Calculated properties

Task: estimate the LDA result for TiPt$_{2}$S$_{2}$Se$_{4}$ (space group P$\bar{3}$m1, #164) ((0001)-plane biaxial strain: +2%).
Answer: calculated band-gap energy 0.00 eV

Q: What does rev-vdW-DF2 give for a two-dimensional (2D) nanosheet of Pd$_{5}$SnSe$_{2}$ (space group I4/mmm, #139) (layer count 2)?
A: The calculated band-gap energy is 0.00 eV.

Q: What does r²SCAN+D3(BJ)-ATM give for Ac$_{2}$NOCl (space group P3m1, #156)?
A: The calculated band-gap energy is 2.09 eV.

Task: estimate the HSE06 result for Ba2Ca2BiPO (space group I4mm).
Answer: calculated band-gap energy 0.87 eV

Task: estimate the HSE06 result for Sr2UMgO6 (space group #225).
Answer: calculated band-gap energy 4.16 eV

Q: What does HSE06 give for C$_{19}$H$_{12}$BrN (space group P$\bar{1}$, #2)?
A: The calculated band-gap energy is 3.37 eV.

Q: What does SG4 give for BaSrCu$_{4}$ (space group Immm, #71)?
A: The calculated band-gap energy is 0.00 eV.

Task: estimate the r²SCAN+rVV10 result for GdSiCl (space group P$\bar{3}$m1, #164).
Answer: calculated band-gap energy 0.00 eV

Task: estimate the HSEsol result for a two-dimensional (2D) nanosheet of TaW$_{2}$S$_{3}$Se$_{3}$ (space group Cm, #8) (layer count 3).
Answer: calculated band-gap energy 0.00 eV

Q: What does HSE06 give for Hf$_{3}$ZrO$_{8}$ (space group P$\bar{4}$2m, #111)?
A: The calculated band-gap energy is 6.08 eV.

Task: estimate the mBEEF result for Sb (elemental antimony) (space group I4/mmm, #139).
Answer: calculated band-gap energy 0.00 eV
Measurements on Sb (amorphous) find a band gap of 0.1 eV.

Task: estimate the HSE06 result for As8S3 (space group R32).
Answer: calculated band-gap energy 2.56 eV